Calculated properties

[DFT-r2SCAN] orthorhombic Ca2 Na3 O6 Ta1 [Fddd]: mean on site force constant (Na) = 61 N/m, mean on site force constant (Ca) = 175 N/m, mean on site force constant (Ta) = 482 N/m, mean on site force constant (O) = 175 N/m
[SevenNet-0+D3(BJ) (machine-learned potential)] orthorhombic Ca1 O3 [Aea2]: lowest optical phonon at the zone centre (negative if imaginary) = 117.9 cm⁻¹
[DFT-HSE06] monoclinic Ca1 O6 Pu1 Sr2 [P21/c]: theoretical band gap = 2.69 eV
[DFT-r2SCAN] Rb2AcNp2O7 [P21], 237Np Mössbauer spectrum: mean isomer shift against NpAl2 = -21 mm/s
[DFT-r2SCAN] orthorhombic Bi1 La3 O4 Se3 [Amm2]: gap slope with pressure = 13.0 meV/GPa, theoretical gap slope with log volume = -1.06 eV, theoretical least direct gap slope with log volume = -1.06 eV, hydrostatic bulk modulus = 81.7 GPa
[r²SCAN+rVV10 shifted to the HSE06 gap] Cs2PdTeS [Imm2]: refractive index at 589 nm (along a) = 3.36, refractive index at 589 nm (along b) = 2.20, refractive index at 589 nm (along c) = 2.64
[G0W0 with spin-orbit coupling] Zn2SiSe4 [I-4]: theoretical band gap = 3.06 eV
[DFT-r2SCAN] tetragonal Cd1 Ga4 S8 Zn1 [P-4]: energy above hull = 7 meV/atom, cohesive energy = 3.54 eV/atom, density = 3.86 g/cm³